Simulation summary

Task: estimate the r²SCAN+rVV10 result for KCu(OH)2 (P21/c, #14).
Answer: formation energy -1.09 eV/atom

Q: What does r²SCAN+U give for Cr2AsO6 (P42/mnm, #136)?
A: The calculated density is 5.36 g/cm3 and the electronic density of states at the Fermi level N(E_F) is 0.219 per eV per atom.

Task: estimate the hybrid DFT (HSE06) result for RbScO2 (I-42d).
Answer: total magnetic moment per atom 0.00 μB per atom

Q: What does DFT (PBEsol) give for fluorite-type CoSi2 (P = 20 GPa)?
A: The λ_e-ph is 0.332 and the 300 K electron mean free path is 13.40 nm.

Task: estimate the r²SCAN, of the electrons alone result for AgC2O2 (C2/m).
Answer: refractive index anisotropy (Δn) 0.517 and index of refraction (n) 2.086

Task: estimate the phonons at Γ and the response to a field (r²SCAN+rVV10) result for PdBr2 (Pnnm, #58) (temperature: 600, carriers: electrons, doping: 21).
Answer: ε_s (AMSET input) 10.0 and effective POP energy 15 meV

Task: estimate the DFT (r2SCAN) result for MgPtGe (F-43m, #216).
Answer: solar absorptivity of a planar surface 25 %, plasmonic quality factor −ε_1/ε_2 at 532 nm 2.16, spectral reflectance at 532 nm 75 %, visible light transmission (VLT) at 10 nm film thickness 58 %, difference in %R between polarizations (λ = 532 nm) 0 points and ratio of the second-largest to the largest principal plasma energy 1

Q: What does DFT (r2SCAN) give for B1 PbTe?
A: The calculated density is 7.96 g/cm3, the energy above the convex hull of competing phases is -297 meV atom⁻¹ and the atomization energy per atom is 3.05 eV/atom.
Measurements on PbTe (Fm-3m) find a density of 8.164 g/cm³ (cubic, 298 K) and a cohesive energy of 465 kJ/mol (heats of formation).